First-principles data

r2SCAN+U gives Fr2CrCl5·4H2O (space group C2/c) a hull distance of 0.0 meV per atom, a density of 3.30 g/cm³ and a spin-orbit-corrected formation energy per atom of -1.426 eV per atom.

r2SCAN+U predicts that CaNiCoF6 (space group P42nm) has a hull distance of 45 meV per atom and a density of 3.92 g/cm³.

r2SCAN+rVV10 predicts that C10H24Ga2I6P2 (space group P-1) has a hull distance of 7 meV per atom, a cohesive energy of 3.81 eV per atom, a density of 2.87 g/cm³ and a spin-orbit-corrected formation energy per atom of -0.279 eV per atom.

r²SCAN gives La2ScCrSe6 (space group P21/c) a hull distance of 21 meV per atom, a cohesive energy of 4.92 eV per atom and a density of 5.70 g/cm³.

r²SCAN predicts that Ho(CO3)(OH) (space group P212121) (remark: 4f levels left out) has a hull distance of 0.0 meV per atom and a density of 5.74 g/cm³.

r²SCAN gives LaAg(SO4)2 (space group P-3m1) a hull distance of 45 meV per atom, a cohesive energy of 4.87 eV per atom and a density of 4.04 g/cm³.

r²SCAN gives Sr5Ti2N6 (space group C2/c) a hull distance of 35 meV per atom, a cohesive energy of 4.89 eV per atom and a density of 4.27 g/cm³.

r2SCAN+rVV10 gives Tl2AgZnBr5 (space group Cmc21) a hull distance of 16 meV per atom, a cohesive energy of 2.74 eV per atom, a density of 6.13 g/cm³ and a spin-orbit-corrected formation energy per atom of -0.817 eV per atom.

r2SCAN+rVV10 predicts that Fr2RbCmCl6 (space group Fm-3m) has a hull distance of 35 meV per atom, a density of 4.37 g/cm³, a total magnetic moment of 7 μB per formula unit and a spin-orbit-corrected formation energy per atom of -2.423 eV per atom.

r²SCAN gives AgPu2O8 (space group C2/m) a hull distance of 169 meV per atom, a cohesive energy of 4.74 eV per atom, a density of 7.45 g/cm³ and a spin-orbit-corrected formation energy per atom of -1.900 eV per atom.

r2SCAN+U+rVV10 predicts that AgCu2CoF8 (space group C2) has a hull distance of 81 meV per atom and a density of 5.20 g/cm³.

r2SCAN+U+rVV10 predicts that Cs2CuNiCl6 (space group I4/mmm) has a hull distance of 48 meV per atom and a density of 4.04 g/cm³.

r2SCAN+rVV10 predicts that Cs2PbCl4 (space group I4/mmm) has a hull distance of 31 meV per atom, a cohesive energy of 3.37 eV per atom, a density of 3.79 g/cm³ and a spin-orbit-corrected formation energy per atom of -1.907 eV per atom.

r2SCAN+rVV10 predicts that Sr2PbCdCl8 (space group P2/m) has a hull distance of 72 meV per atom, a cohesive energy of 3.69 eV per atom, a density of 3.62 g/cm³ and a spin-orbit-corrected formation energy per atom of -2.090 eV per atom.

r²SCAN predicts that NpMoO4(OH)2 (space group P-1) has a hull distance of 111 meV per atom, a cohesive energy of 5.31 eV per atom, a density of 6.39 g/cm³ and a spin-orbit-corrected formation energy per atom of -2.141 eV per atom.

r2SCAN+rVV10 gives BaCa2PbI8 (space group P2/m) a hull distance of 65 meV per atom, a cohesive energy of 3.35 eV per atom, a density of 4.51 g/cm³ and a spin-orbit-corrected formation energy per atom of -1.531 eV per atom.

r2SCAN+rVV10 predicts that InGa2PaBr8 (space group P2/m) has a hull distance of 112 meV per atom, a cohesive energy of 3.33 eV per atom, a density of 4.27 g/cm³ and a spin-orbit-corrected formation energy per atom of -1.046 eV per atom.

r²SCAN predicts that ZnIn2SnO6 (space group R3) has a hull distance of 40 meV per atom, a cohesive energy of 4.43 eV per atom, a density of 7.02 g/cm³ and a spin-orbit-corrected formation energy per atom of -1.769 eV per atom.

r²SCAN predicts that Li2HgInF8 (space group I-4m2) has a hull distance of 43 meV per atom, a cohesive energy of 3.48 eV per atom, a density of 5.25 g/cm³ and a spin-orbit-corrected formation energy per atom of -2.394 eV per atom.

r2SCAN+rVV10 predicts that (H3S)(BF4) (space group P-1) has a hull distance of 0.0 meV per atom, a cohesive energy of 4.03 eV per atom and a density of 2.11 g/cm³.

r²SCAN predicts that LaZnAl11O19 (space group P63mc) has a hull distance of 0.0 meV per atom, a cohesive energy of 6.36 eV per atom and a density of 4.48 g/cm³.

r2SCAN+rVV10 predicts that Na2CePaSe4 (space group P2/m) has a hull distance of 37 meV per atom, a cohesive energy of 4.74 eV per atom, a density of 5.71 g/cm³ and a spin-orbit-corrected formation energy per atom of -1.694 eV per atom.

r2SCAN+U gives PbAc2CoO6 (space group P21/c) a hull distance of 38 meV per atom, a density of 9.38 g/cm³ and a spin-orbit-corrected formation energy per atom of -2.470 eV per atom.

r²SCAN gives K2CaPu3O12 (space group C2/m) a hull distance of 36 meV per atom, a cohesive energy of 5.22 eV per atom, a density of 6.02 g/cm³ and a spin-orbit-corrected formation energy per atom of -2.657 eV per atom.